At the linear response in r2SCAN level, Al3 Mg1 (space group P4/mmm) (spin-orbit: if heavy) shows a λ_ep of 0.42.
According to PBEsol, zincblende mercury monoxide has a power reflection coefficient at 589 nm of 23.71 % and a k (193 nm) of 0.457.
At the r²SCAN level, cubic perovskite caesium calcium fluoride (space group Pm-3m) shows an ε_s of 8.1.
According to r²SCAN, MgPd5Au6 (space group Immm) has a C_abs/V of a small sphere in water (400–700 nm) of 20 μm²/μm³ and a C_abs/V of a small sphere in water (700–1350 nm) of 5.6 μm²/μm³.
According to r²SCAN, RuPtGeSi (space group Pmc21) has a DOS within ~0.2 eV of E_F of 0.083 states/eV per atom.
At the HSE06+SOC level, Al1 Ga1 Sb2 (space group P-4m2) shows an undoped thermopower S at 600 K with relaxation time inversely proportional to the DOS of -597 μV K⁻¹ and an undoped thermopower S at 900 K with relaxation time inversely proportional to the DOS of -396 μV K⁻¹.
According to r²SCAN, Bi3 Ga1 Hf2 (space group P-4m2) has a volume of 24.1 Å³ per atom.
At the HSE06 level, Ga5 P3 S1 Te2 (space group Pmm2) shows a calculated direct band gap of 1.79 eV, a calculated E_g^SOC of 1.54 eV and a calculated min. direct gap (incl. SOC) of 1.66 eV.
According to r²SCAN, Hf2 In1 Sb3 (space group P-4m2) has a C_abs/V of a small sphere in water (400–700 nm) of 8.8 μm²/μm³ and a C_abs/V of a small sphere in water (700–1350 nm) of 6.4 μm²/μm³.
According to SevenNet-l3i5 (machine-learned potential), Ag1 Ca3 Sn2 (space group P4/mmm) has a lowest zone-centre optic mode frequency (negative when imaginary) of 45.84 cm⁻¹.
At the r²SCAN level, B1 La1 Pd4 (space group P6/mmm) shows a real permittivity ε′ at 633 nm of 1.1 and an imaginary permittivity ε″ at 633 nm of 23.
At the OFR2 level, Al2 Cu1 Ru2 (space group P2/c) (2 + 2 superlattice) shows a DOS within ~0.4 eV of E_F of 0.651 states/eV per atom.
According to r²SCAN, Sc3Co3RuPd2In3 (space group Imm2) has a maximum atomic magnetic moment μ_max of 1.47 μB, a net magnetization of 0.00 T, an absolute value of the spin polarization at E_F of 0.00 % and an energy advantage of parallel spin alignment over the best alternative arrangement of -41 meV per magnetic atom.
At the r²SCAN level, the (10-10) C40 tantalum disilicide surface (terminated by Ta over 2 Si and, on the other side, terminated by 2 Si over Si) shows a mean surface excess energy per unit area of 2.42 J m⁻² and a mean surface stress (f_xx + f_yy)/2 (tension positive) of 1.2 N/m.
At the r²SCAN level, Na2 Ni2 Pa1 S4 (space group C2/m) shows an energy above the ground-state hull of 53 meV atom⁻¹, a crystal binding energy relative to isolated atoms of 4.55 eV/atom, a ρ of 5.08 g cm⁻³ and a ΔE_f with SOC of -1.257 eV/atom.
According to SevenNet-0 (machine-learned potential), Al2 Co1 Ti2 (space group R3m) has a K_0 of 136 GPa.
At the r2SCAN with HSE06 band edges level, Eu on Sb's site in CuNiSbS3 (space group P212121) shows a zero-phonon transition energy for hole capture by the q = -1 defect of 0.81 eV, a lattice reorganization energy λ (h⁺ capture, initial q = -1) of 0.04 eV, an emission maximum assuming radiative hole capture by a center of charge -1 of 0.78 eV and a photoluminescence linewidth at 300 K for recombination of a valence-band hole with the defect in charge state -1 of 0.10 eV.
According to rVV10, Re2 S3 Te5 V2 (space group P3m1) has a ΔH_f of -0.19 eV/atom.
At the r²SCAN level, Ni4 Ru1 Sc5 (space group P4/mmm) shows a CIELAB lightness L* of 67, a CIE a* of 6, a b* (CIELAB color) of -2 and a chroma (C*_ab) of 6.
According to r²SCAN, Cu1 Pd1 Y1 (space group P-6m2) has a d_NN(Pd–Cu) of 2.49 Å and a d_NN(Y–Pd) of 3.06 Å.
According to PBEsol, C2 Hf1 Zr3 (space group P-3m1) has a magnetic moment of 0.00 Bohr magnetons per atom.
According to r²SCAN, ZnIrF6 (space group R-3) has a magnetic moment of 0.12 Bohr magnetons per atom.
At the r2SCAN+rVV10 level, Se5 Sn1 Sr4 (space group I4) (at 600 K) shows a frequency at which the normalised accumulated lattice thermal conductivity for 100 nm crystallites reaches 50% of 51 cm⁻¹ and a frequency at which the normalised accumulated lattice thermal conductivity for 100 nm crystallites reaches 90% of 133 cm⁻¹.
At the HSE06 level, Be migration by the interstitial mechanism in GaN (space group P63mc) (wurtzite, charge +2) shows a migration barrier within the (0 0 1) plane of 0.82 eV.